Simulation summary

Sr2Ga3Al5 [Ibam] was studied in r2SCAN, where its interband ε2 (0.5 eV) equals 31, its interband ε2 (0.75 eV) equals 33, its interband ε2 (1 eV) equals 24, its interband ε2 (1.25 eV) equals 21, its interband ε2 (1.5 eV) equals 25 and its interband ε2 (2 eV) equals 32.
Co₄CaP₂ [P4₂/mnm, #136] was studied in r2SCAN, where its interband ε2 (3 eV) equals 12 and its interband ε2 (5 eV) equals 6.2.
Within r2SCAN, ZnAg₃ [C2/m, #12] is found to have an interband ε2 (0.5 eV) of 67, an interband ε2 (0.75 eV) of 35, an interband ε2 (1 eV) of 17, an interband ε2 (1.25 eV) of 8.1, an interband ε2 (1.5 eV) of 4.7 and an interband ε2 (2 eV) of 2.5.
Sr2YPd4Sn3 [P-4m2] was studied in r2SCAN, where its interband ε2 (3 eV) equals 7.7 and its interband ε2 (5 eV) equals 5.4.
Al₄PtPdY₂ [Amm2, #38] was studied in r2SCAN, where its interband ε2 (3 eV) equals 10 and its interband ε2 (5 eV) equals 8.9.
Zn₂Ti₂C [R3̄m, #166] was studied in r2SCAN, where its interband ε2 (3 eV) equals 17 and its interband ε2 (5 eV) equals 7.4.
GaCo₂MnC [P4/mmm, #123] was studied in r2SCAN, where its interband ε2 (0.5 eV) equals 45, its interband ε2 (0.75 eV) equals 32, its interband ε2 (1 eV) equals 25, its interband ε2 (1.25 eV) equals 23, its interband ε2 (1.5 eV) equals 19 and its interband ε2 (2 eV) equals 18.
Within r2SCAN, Ir₂WTa [Pmma, #51] is found to have an interband ε2 (3 eV) of 26 and an interband ε2 (5 eV) of 15.
Within r2SCAN, Zn₃RhCa₄ [Pmm2, #25] is found to have an interband ε2 (3 eV) of 5.8 and an interband ε2 (5 eV) of 3.0.
CuIrNbMg [F4̄3m, #216] was studied in r2SCAN, where its interband ε2 (3 eV) equals 17 and its interband ε2 (5 eV) equals 10.
In₃AuYb₃Ge₂ [P6̄2m, #189] was studied in r2SCAN, where its interband ε2 (0.5 eV) equals 46, its interband ε2 (0.75 eV) equals 43, its interband ε2 (1 eV) equals 21, its interband ε2 (1.25 eV) equals 18, its interband ε2 (1.5 eV) equals 31 and its interband ε2 (2 eV) equals 27.
IrY₂ [Pnma, #62] was studied in r2SCAN, where its interband ε2 (3 eV) equals 13 and its interband ε2 (5 eV) equals 9.3.